{"formula": "CuBeO2", "sg": "P42/mmc", "case": "temperature: 300", "xc": "HSE", "relative contribution of four-phonon processes to the scattering of heat-carrying modes at 300 K, from the Boltzmann transport equation with HSE06 [%]": 3.5, "mean free path above which phonons carry half of the heat at 300 K (Boltzmann transport, HSE06) [nm]": 67.5}